Computed values

Calculations on a neutral missing mercury atom (site 2 of 3) in monoclinic BeHg$_{3}$S$_{4}$ in Cm (periodic cell with 32 atoms) with DFT (r2SCAN) yield a mean outward shift of the defect site's first shell of neighbours of -0.229 Å and a largest shift of a host atom of 0.345 Å.
With DFT (r2SCAN), we obtain for neutral antisite scandium on the strontium sublattice in tetragonal SrSc$_{2}$In$_{3}$ in P4/mmm (periodic cell with 24 atoms) a mean outward shift of the defect site's first shell of neighbours of -0.090 Å and a largest shift of a host atom of 0.216 Å.
With DFT (r2SCAN), we obtain for neutral antisite nitrogen on the arsenic sublattice (site 2 of 2) in trigonal GaAl$_{2}$N$_{2}$As in P3m1 (periodic cell with 48 atoms) a mean outward shift of the defect site's first shell of neighbours of -0.320 Å and a largest shift of a host atom of 0.457 Å.
Calculations on a neutral missing gallium atom (site 2 of 3) in orthorhombic Ga$_{5}$AlN$_{6}$ in C222 (periodic cell with 24 atoms) with DFT (PBEsol) yield a mean outward shift of the defect site's first shell of neighbours of 0.285 Å and a largest shift of a host atom of 0.292 Å.
With DFT (r2SCAN), we obtain for a neutral missing scandium atom (10-fold site) in monoclinic Sc$_{2}$CoSi$_{2}$ in C2/m (periodic cell with 30 atoms) a mean outward shift of the defect site's first shell of neighbours of -0.017 Å and a largest shift of a host atom of 0.093 Å.
Calculations on a neutral Hf vacancy in HfRh2Zn in P4/mmm (32-atom cell) with DFT (r2SCAN) yield a mean outward shift of the defect site's first shell of neighbours of -0.033 Å and a largest shift of a host atom of 0.072 Å.
With DFT (r2SCAN), we obtain for a neutral missing zirconium atom (site 2 of 3) in rhombohedral Zr$_{6}$NbC$_{7}$ in R-3m (periodic cell with 42 atoms) (remark: doubtful: the cell's symmetry or starting geometry may have kept it from a lower structure) a mean outward shift of the defect site's first shell of neighbours of 0.131 Å and a largest shift of a host atom of 0.141 Å.
With DFT (r2SCAN), we obtain for a neutral missing boron atom in tetragonal Ti$_{2}$Ir$_{6}$B in P4/mmm (periodic cell with 36 atoms) a mean outward shift of the defect site's first shell of neighbours of -0.080 Å and a largest shift of a host atom of 0.087 Å.